Simulation summary

[r2SCAN] GaNiTa4 (P4/mcc): electric field gradient Vzz at Ta = 8.84 ×10²¹ V/m², (Vxx − Vyy)/Vzz at the Ta site = 0.09, Ta NQCC (absolute value) = 678 MHz, max. NQR freq. (Ta) = 145 MHz, electric field gradient Vzz at Ni = 7.66 ×10²¹ V/m², (Vxx − Vyy)/Vzz at the Ni site = 0.00
[r2SCAN+rVV10] tetragonal TlSe, absolute temperature 300 K: 50% thermal conductivity accumulation frequency = 31 cm^-1, 90% thermal conductivity accumulation frequency = 81 cm^-1
[derived from AMSET without the carriers' screening of phonons (r2SCAN's bands fitted to HSE06's, with spin-orbit coupling), and from the phonons' Boltzmann equation (r2SCAN)] wurtzite-derived orthorhombic SnZnN2 (Pna21): maximum n-type thermoelectric figure of merit at room temperature using the computed κL = 0.0034
[PET-OMat-S (machine-learned potential)] PbGe7 (Pmm2) (remark: metallic, and in good metals electrons carry most of the heat; the lattice part leaves out scattering by electrons, so may be too high): frequency of the lowest Γ-point optical mode (negative values denote imaginary frequencies) = 39.67 cm^-1, directionally averaged lattice thermal conductivity κL at room temperature = 11.31 W/m-K, isotropic average of the lattice thermal conductivity tensor at room temperature in the absence of isotopic disorder = 11.85 W/m-K
[r2SCAN] Ru3CaSr5H18 (I-4m2): enthalpy of formation = -0.7 eV atom⁻¹
[PBEsol] Sr3BaS4 (P4/mmm): atomic volume = 28 Å^3/atom
[HSE06] Ag3MnSc3Se8 (R-3m): computed smallest direct band-gap energy Eg,dir = 0.61 eV
[r2SCAN+rVV10] ZnInAlTe4 (I-4): electron occupation of the 3d subshell per zinc atom = 10, band center ε_3d − E_VBM of occupied Zn states = -6.86 eV, electron occupation of the 5s subshell per indium atom = 1.1, band center ε_5s − E_VBM of occupied In states = -5.96 eV, electron occupation of the 5p subshell per indium atom = 1.8, electron occupation of the 3p subshell per aluminum atom = 1.8
[r2SCAN with HSE06 band edges] Ca4LaO(BO3)3 (Cm), B vacancy, site 4b at 0.31 0.2 0.76, in the growth that favours it most (remark: further charges may be stable): formation energy in the +2 charge state with the Fermi level at the valence band maximum = 0.82 eV, formation energy in the +1 charge state with the Fermi level at the valence band maximum = 1.45 eV, formation energy in the 0 charge state with the Fermi level at the valence band maximum = 3.35 eV, formation energy in the -1 charge state with the Fermi level at the valence band maximum = 5.11 eV, formation energy in the -2 charge state with the Fermi level at the valence band maximum = 7.92 eV, formation energy in the -3 charge state with the Fermi level at the valence band maximum = 10.49 eV
[HSE06] (102) CdHgMg2S4 surface (I-42m), terminated by CdHgMg2S4 over CdHgMg2S4, from the bulk band edges: surface IP = 6.8 eV
[r2SCAN] RbLaN4H8 (C2/c): effective mass of electrons = 0.51 mₑ
[r2SCAN] MoTa2N5 (C2): enthalpy of formation = -0.9 eV atom⁻¹